compound  space group  case  theory  remark  result
NZr6  P-31m, trigonal  -  r2SCAN meta-GGA  -  a-axis resistivity at 300 K 97 μΩ cm; ρ (I ∥ c) at 300 K 78 μΩ cm
Ag5BiSe4  Immm  -  r2SCAN meta-GGA  has imaginary modes  wavenumber of the most imaginary phonon mode -113 cm^-1
Ba2YBiO6  R-3  -  r2SCAN meta-GGA  -  electronic dielectric constant 4.36; lattice contribution to the permittivity ε_latt 19.3; index of refraction 2.09; optical birefringence 0.016; sub-bandgap reflectance 0.124; electronic polarisability 20.0 Å³ per formula unit
LiLuO2  P3m1  -  r2SCAN meta-GGA  -  calculated E_g (direct) 4.68 eV; calculated E_g (with SOC) 4.43 eV
As2BaMgSr  Cmc21, orthorhombic  -  HSE06 hybrid DFT  -  calculated E_g (direct) 1.71 eV; calculated E_g (with SOC) 1.45 eV
Br4GaSc  C2/m, monoclinic  -  r²SCAN+rVV10  -  CBM effective mass 1.80 m_0
CoCuHfSn  F-43m, cubic  -  r2SCAN meta-GGA  -  E_hull 110 meV atom⁻¹; cohesive energy E_c 4.77 eV/atom; mass per unit volume 11.31 g/cc; formation enthalpy with spin-orbit coupling -0.213 eV/atom
La5Sr  P4/mmm, tetragonal  -  r2SCAN meta-GGA  -  second-order elastic constant C11 46.4 GPa; second-order elastic constant C12 -2.9 GPa; second-order elastic constant C13 13.4 GPa; second-order elastic constant C33 38.1 GPa; second-order elastic constant C44 16.5 GPa; second-order elastic constant C66 8.6 GPa
SrCa2CrF8  Pmmm  -  r²SCAN+U  -  maximum spin moment within an atomic sphere 3.32 μ_B
ScTa3Mn8  Cm  -  r2SCAN meta-GGA  -  electric field gradient V_zz at Sc -0.51 ×10²¹ V/m²; EFG asymmetry parameter η at the Sc site 0.68; abs(C_Q) for Sc 2.72 MHz; highest nuclear quadrupole resonance frequency of scandium 0.554 MHz
WMo3S2Se6  P3m1  -  DFT (PBEsol)  -  calculated direct band gap 0.974 eV
MoRh2W  Pmm2, orthorhombic  -  r2SCAN meta-GGA  -  mean atomic volume 14.6 Å3/atom
Ga2H8KNa  R-3m, rhombohedral  -  r²SCAN shifted to the HSE06 gap  -  n_∞ 1.69; electronic dielectric constant 2.86; real part of the complex refractive index at 589 nm 1.72; double refraction at long wavelengths 0.018; birefringence Δn at 589 nm 0.021; Abbe value 30
HfSe3  P21/m, monoclinic  T/K = 600  r²SCAN+rVV10  -  lattice thermal conductivity (κ_l) along [100] 2.0 W/m·K; b-axis lattice thermal conductivity 3.8 W/m·K; c-axis phonon thermal conductivity k_ph 0.48 W/m·K
CuO  P42/mmc, tetragonal  -  r2SCAN meta-GGA  -  % change in a per 1% change in cell volume 0.44; percent change in lattice parameter c per 1% change in volume 0.11
C18H10Cl2N2O2  P-1, triclinic  -  r²SCAN+rVV10  -  abs(C_Q) for N 2.94 MHz; highest nuclear quadrupole resonance frequency of nitrogen 2.55 MHz; electric field gradient V_zz at Cl 34.6 ×10²¹ V/m²; EFG asymmetry parameter η at the Cl site 0.10; abs(C_Q) for Cl 68.4 MHz; highest nuclear quadrupole resonance frequency of chlorine 34.3 MHz
NbRhTa2  P4/mmm, tetragonal  -  r2SCAN meta-GGA  -  imaginary part of the dielectric constant due to interband transitions at 0.5 eV 66; imaginary part of the dielectric constant due to interband transitions at 0.75 eV 74; imaginary part of the dielectric constant due to interband transitions at 1 eV 58; imaginary part of the dielectric constant due to interband transitions at 1.25 eV 48; imaginary part of the dielectric constant due to interband transitions at 1.5 eV 41; imaginary part of the dielectric constant due to interband transitions at 2 eV 27
La2OScSn  P4/mmm, tetragonal  -  r2SCAN meta-GGA  -  La 5d orbital occupancy per atom 2.2; occupied La 5d band center relative to the Fermi level -2.10 eV; La 4f orbital occupancy per atom 0.2; occupied La 4f band center relative to the Fermi level -1.87 eV; Sc 3d orbital occupancy per atom 1.6; occupied Sc 3d band center relative to the Fermi level -1.77 eV
MoF4  P1  -  HSE06 hybrid DFT  -  calculated E_g (direct) 2.98 eV
N8Sr4Th3Zr  R-3m, rhombohedral  -  r2SCAN meta-GGA  -  E_hull 38 meV atom⁻¹; cohesive energy E_c 5.82 eV/atom; mass per unit volume 7.48 g/cc; formation enthalpy with spin-orbit coupling -1.507 eV/atom
Ho2Mo3Si4  P21/c, monoclinic  -  r2SCAN meta-GGA  -  elastic shear modulus 107 GPa; E-modulus 265 GPa; Poisson's ratio ν 0.24; mass per unit volume 8.13 g/cc; bulk modulus 168 GPa; universal elastic anisotropy index 0.08
Cl6NaScV  P-31c, trigonal  -  r²SCAN+U  -  CBM effective mass 12.00 m_0
ZrSi2C3  Imm2  -  DFT (PBEsol)  -  mean atomic volume 12.0 Å3/atom
W2Ta2C3  C2/m  -  DFT (PBEsol)  -  bulk modulus 316 GPa